{"compound": "NiNb₂P", "space_group": "P2₁/m, #11", "system": "(1 0 -1) surface, P termination above Nb", "method": "r²SCAN", "perpendicular relaxation of the outermost phosphorus atoms away from the slab's central plane [Å]": -0.01}
{"compound": "Be2TeSe", "space_group": "I-42d", "method": "r²SCAN", "energy above the hull (EAH) [meV per atom]": 28, "cohesive energy (E_coh) [eV/atom]": 3.77, "density ρ [g/cm3]": 4.71, "ΔHf (incl. SOC) [eV/atom]": -0.667}
{"compound": "HgNa₆F₁₂", "space_group": "R-3, #148", "method": "r²SCAN", "plasma frequency ωp [eV]": 0.44, "rms electron group velocity at EF [×10⁵ m/s]": 0.46, "ρ·λ [×10⁻¹⁶ Ω m²]": 123, "minimum plasma frequency [eV]": 0.44, "maximum plasma energy ħω_p [eV]": 0.45, "ρ × λ (best axis) [×10⁻¹⁶ Ω m²]": 119}
{"compound": "ordered Hf₀.₅Zr₀.₅O₂", "space_group": "Cmmm, #65", "method": "HSE06+BSE", "lowest direct exciton binding energy [eV]": 0.560, "n at 589 nm including e–h interaction": 2.132}
{"compound": "Ba2GeTe2Se2", "space_group": "P21/m", "method": "r2SCAN+rVV10", "elastic stiffness C11 [GPa]": 47.3, "elastic stiffness C12 [GPa]": 18.2, "elastic stiffness C13 [GPa]": 21.4, "elastic stiffness C22 [GPa]": 58.1, "elastic stiffness C23 [GPa]": 16.8, "elastic stiffness C33 [GPa]": 52.6}
{"compound": "Mg₂SrS₃", "space_group": "P-3m1, #164", "method": "r²SCAN", "avg. Bader charge (Sr) [e]": 1.48, "avg. Bader charge (Mg) [e]": 1.71, "avg. Bader charge (S) [e]": -1.64}
{"compound": "ordered Zr₀.₅Ti₀.₅O₂", "space_group": "P2/c, #13", "system": "F at the O position, site 4g at 0.24 0.08 0.59", "method": "r2SCAN with HSE06 band edges", "remark": "further charges may be stable", "FWHM at room temperature of the luminescence from hole capture by a centre of charge 0 [eV]": 0.62}
{"compound": "Pt12AgSn3", "space_group": "P4/mmm", "method": "r²SCAN", "average Bader volume of Pt [Å³]": 17.0, "average Bader volume of Ag [Å³]": 13.6, "average Bader volume of Sn [Å³]": 13.4}
{"compound": "InZr₂N", "space_group": "P6₃/mmc, #194", "method": "r²SCAN", "shear modulus G [GPa]": 86, "tensile modulus [GPa]": 215}
{"compound": "SnHgCu₂Te₃Se", "space_group": "Cm, #8", "method": "HSE", "calculated lowest direct bandgap [eV]": 0.32}
{"compound": "Ag₂La₂O₂TeSe", "space_group": "P4mm, #99", "system": "N at the Se position, in the growth that favours it most", "method": "r2SCAN with HSE06 band edges", "remark": "further charges may be stable", "defect formation energy ΔHD,q (q = 0, EF = EV) [eV]": 4.84, "defect formation energy ΔHD,q (q = -1, EF = EV) [eV]": 5.19}
{"compound": "DyAg5Al7", "space_group": "Imm2", "method": "r²SCAN", "mean energy for a set of vacant lattice sites [eV]": 0.53}